{"compound": "Cd3Zn2Se2S2Te", "space_group": "Imm2, orthorhombic", "method": "Stillinger-Weber (force field)", "volume of the unit cell [Å³]": 511.1, "number of formula units Z": 2}
{"compound": "CsSCN", "space_group": "Pnma", "method": "BEEF-vdW", "volume of the unit cell [Å³]": 471.0, "number of formula units Z": 4}
{"compound": "Na4SeS", "space_group": "P4/mmm, tetragonal", "method": "MACE-MPA-0+D3(BJ) (machine-learned potential)", "volume of the unit cell [Å³]": 143.6, "number of atoms in the cell": 6}
{"compound": "CaCu4In2Sn", "space_group": "R-3m, rhombohedral", "method": "HSE06", "volume of the unit cell (hexagonal axes) [Å³]": 478.1, "number of atoms in the cell": 24}
{"compound": "AsSe2", "space_group": "C2/m, monoclinic", "method": "r2SCAN+D3(BJ)", "volume of the unit cell (12 atoms) [Å³]": 305.3}
{"compound": "ZrCu2As2", "space_group": "Pnma", "method": "r2SCAN+rVV10", "volume of the unit cell (20 atoms) [Å³]": 330.8}
{"compound": "SiGe", "space_group": "P3m1", "method": "WC", "volume of the unit cell [Å³]": 171.3, "number of formula units Z": 4}
{"compound": "cubic perovskite CsGeBr3", "method": "PET-OMat-S (machine-learned potential)", "volume of the unit cell [Å³]": 177.2, "number of atoms in the cell": 5}
{"compound": "CaCl2", "space_group": "Fm-3m, cubic", "method": "PBEsol", "volume of the unit cell (Z = 4) [Å³]": 291.5}
{"compound": "Ta3Hg", "space_group": "Pm-3n, cubic", "method": "SevenNet-0 (machine-learned potential)", "volume of the unit cell [Å³]": 148.4, "number of atoms in the cell": 8}
{"compound": "ZrAgGe2", "space_group": "P4/nmm, tetragonal", "method": "BEEF-vdW", "volume of the unit cell [Å³]": 148.6, "number of atoms in the cell": 8, "volume per atom [Å³]": 18.57}
{"compound": "YScAl4", "space_group": "F-43m, cubic", "method": "PBEsol", "volume of the unit cell [Å³]": 452.0, "number of formula units Z": 4, "volume per atom [Å³]": 18.83}
{"compound": "rock-salt YP", "space_group": "Fm-3m, cubic", "method": "LDA", "volume of the unit cell (8 atoms) [Å³]": 172.2}
{"compound": "GeSi2", "space_group": "P-3m1, trigonal", "method": "PET-MAD-S 1.6 (machine-learned potential)", "volume of the unit cell (6 atoms) [Å³]": 125.8}
{"compound": "SrCa4MgO6", "space_group": "C2/m, monoclinic", "method": "SevenNet-0+D3(BJ) (machine-learned potential)", "volume of the unit cell (Z = 2) [Å³]": 325.5}
{"compound": "NaGaTe2", "space_group": "R3m, rhombohedral", "method": "optB88-vdW", "volume of the unit cell (hexagonal axes) [Å³]": 397.1, "number of atoms in the cell": 12}
{"compound": "Sn2PbSi", "space_group": "P3m1, trigonal", "method": "HSE06", "volume of the unit cell [Å³]": 258.6, "number of atoms in the cell": 8}
{"compound": "Mg2Y2Au2AgZn", "space_group": "P-4m2, tetragonal", "method": "HSEsol", "volume of the unit cell (Z = 1) [Å³]": 160.0}
{"compound": "BaMn4SiSb2", "space_group": "P4/mmm, tetragonal", "method": "r²SCAN", "volume of the unit cell (8 atoms) [Å³]": 188.9}
{"compound": "In2AlGaS4", "space_group": "I-42m, tetragonal", "method": "LDA", "volume of the unit cell [Å³]": 341.0, "number of formula units Z": 2, "volume per atom [Å³]": 21.31}
{"compound": "Na2CuCdF7", "space_group": "Imma, orthorhombic", "method": "r²SCAN", "volume of the unit cell [Å³]": 574.2, "number of formula units Z": 4}
{"compound": "Cu5Ag4", "space_group": "I4/mmm, tetragonal", "method": "MACE-MPA-0 (machine-learned potential)", "volume of the unit cell [Å³]": 265.5, "number of formula units Z": 2}
{"compound": "Mg2Zn2SSe3", "space_group": "P-42_1m, tetragonal", "method": "PBEsol", "volume of the unit cell (16 atoms) [Å³]": 372.6, "volume per atom [Å³]": 23.29}
{"compound": "YHg3", "space_group": "P63/mmc", "method": "r²SCAN", "volume of the unit cell [Å³]": 187.0, "number of formula units Z": 2}
{"compound": "Ba4Fe3PtO12", "space_group": "Im-3", "method": "PBE", "volume of the unit cell (40 atoms) [Å³]": 512.0}
{"compound": "MoMnCrO6", "space_group": "P312, trigonal", "method": "r²SCAN", "remark": "not the ground state", "volume of the unit cell (9 atoms) [Å³]": 89.48}
{"compound": "Li2Cu9NiGa4S16", "space_group": "I-42m, tetragonal", "method": "r²SCAN", "volume of the unit cell [Å³]": 1162, "number of atoms in the cell": 64, "volume per atom [Å³]": 18.16}
{"compound": "Ag4Zn4AlGa3Te12", "space_group": "P1, triclinic", "method": "r²SCAN", "volume of the unit cell [Å³]": 720.6, "number of atoms in the cell": 24}
{"compound": "TiIrO4", "space_group": "Cmmm", "method": "MACE-MPA-0 (machine-learned potential)", "volume of the unit cell (Z = 2) [Å³]": 133.1}
{"compound": "Mg3ZnO4", "space_group": "P4/mmm, tetragonal", "method": "revPBE+U+D3(BJ)-ATM", "volume of the unit cell [Å³]": 75.82, "number of formula units Z": 1}
{"compound": "Bi2Fe2O5", "space_group": "Pnma, orthorhombic", "method": "r2SCAN+U+rVV10", "volume of the unit cell [Å³]": 494.3, "number of formula units Z": 4}
{"compound": "FeRuIr4", "space_group": "P2/m, monoclinic", "method": "PET-OMat-S (machine-learned potential)", "volume of the unit cell [Å³]": 82.94, "number of atoms in the cell": 6, "volume per atom [Å³]": 13.82}